DFT results

| compound | symmetry | functional | remark | result |
|---|---|---|---|---|
| Ge1 N4 O1 Se1 Si3 | No. 1 | DFT-PBEsol | - | cell volume V 130.6 Å³; number of formula units Z 1 |
| Lu5Y5Ni4Pt4Au2Sn2Bi4Sb4 | I-4 | DFT (r2SCAN) | - | cell volume V (120 atoms) 2770 Å³; volume per atom 23.08 Å³ |
| NaBaCo2O4 | I-4 | r²SCAN+U | - | cell volume V (16 atoms) 228.5 Å³ |
| YSeH | P-6m2 | MACE-MPA-0+D3(BJ) (machine-learned potential) | - | cell volume V 49.14 Å³; number of atoms in the cell 3 |
| Be1 Na1 P1 | No. 194 | revTPSS | - | cell volume V 102.9 Å³; number of formula units Z 2; volume per atom 17.15 Å³ |
| Mo2NiAl2B2 | Cmmm | DFT (r2SCAN) | - | cell volume V (Z = 2) 159.2 Å³ |
| Rh1 Zr2 | No. 63 | DFT (r2SCAN) | - | cell volume V (12 atoms) 230.0 Å³; volume per atom 19.17 Å³ |
| Ce3 Ge1 N1 | No. 221 | DFT (r2SCAN) | doubtful | cell volume V 114.1 Å³; number of atoms in the cell 5 |
| As4 C2 Ge1 | No. 224 | DFT (r2SCAN) | - | cell volume V 1037 Å³; number of atoms in the cell 14; volume per atom 74.09 Å³ |
| antiperovskite Rb3AuO | Pm-3m | r²SCAN+rVV10 | - | cell volume V 161.9 Å³; number of atoms in the cell 5 |
| Ge1 Mo1 | No. 63 | DFT-PBEsol | - | cell volume V 121.2 Å³; number of formula units Z 4; volume per atom 15.15 Å³ |
| Ce1 Ga6 Ir2 La1 | No. 38 | HISS | - | cell volume V (20 atoms) 387.4 Å³ |
| In1 O9 Ta3 | No. 62 | DFT (r2SCAN) | - | cell volume V (52 atoms) 590.2 Å³ |
| Mo1 O4 Y1 | No. 2 | r²SCANh | - | cell volume V 156.1 Å³; number of atoms in the cell 12 |
| ordered Na0.25Li0.75VO3 | No. 5 | DFT-PBE | - | cell volume V 553.3 Å³; number of atoms in the cell 40 |
| delafossite CuLaO2 | - | DFT-PBEsol | - | cell volume V (hexagonal axes, 12 atoms) 212.3 Å³ |
| barium copper tin sulfide | No. 152 | DFT (r2SCAN) | - | cell volume V 555.8 Å³; number of formula units Z 3 |
| Co2 Te2 Tl1 | No. 139 | DFT-PBEsol | - | cell volume V (10 atoms) 217.1 Å³; volume per atom 21.71 Å³ |
| Ag2 O3 Pt1 | No. 8 | DFT (r2SCAN) | - | cell volume V (24 atoms) 327.1 Å³ |
| Heusler Ni2ZnGe | - | DFT-PBE | - | cell volume V 196.6 Å³; number of atoms in the cell 16 |
| full-Heusler Ni2ZrSn | - | DFT (r2SCAN) | - | cell volume V (16 atoms) 245.8 Å³ |
| Fe2 Lu1 Si2 | No. 139 | DFT-PBEsol | - | cell volume V 140.4 Å³; number of formula units Z 2 |
| Bi2 Cu1 Sb1 Se5 | No. 36 | r²SCAN+rVV10 | - | cell volume V (36 atoms) 931.7 Å³ |
| Sc5CoGa4 | P4/mmm | DFT-PBEsol | - | cell volume V (10 atoms) 174.5 Å³ |